DFT results

Q: What does DFT-r2SCAN give for SrCrN2 in I-42d, #122 (remark: not an altermagnet)?
A: The degree of spin polarisation of a current flowing in the best direction is 0.00 %, the largest altermagnetic band splitting is 0.00 eV and the average altermagnetic spin splitting is 0.000 eV.

Q: What does r2SCAN+U give for FeF4 in P21/c, #14?
A: The degree of spin polarisation of a current flowing in the best direction is 0.00 %, the largest altermagnetic band splitting is 0.00 eV, the average altermagnetic spin splitting is 0.000 eV and the energy gain of the most stable altermagnetic configuration over the lowest non-altermagnetic one is -0.6 meV per magnetic atom.

Q: What does r2SCAN+U give for Gd2Mo2O7 in I41/a, #88 (remark: not an altermagnet)?
A: The degree of spin polarisation of a current flowing in the best direction is 0.00 %, the largest altermagnetic band splitting is 0.00 eV and the average altermagnetic spin splitting is 0.000 eV.